formula; symmetry; functional; result
Cd2Ge; Fm-3m, No. 225; LDA; "unit cell volume 264.0 Å³; number of atoms in the cell 12"
tungsten triselenide; P6/mmm, No. 191; PBEsol; "unit cell volume 381.3 Å³; number of atoms in the cell 12"
Nd3AlS6; Cmc21; r2SCAN+rVV10; "unit cell volume (40 atoms) 984.4 Å³; volume per atom 24.61 Å³"
TaSn2MnO8; Immm, No. 71; MACE-MPA-0 (machine-learned potential); "unit cell volume 585.5 Å³; number of formula units Z 4"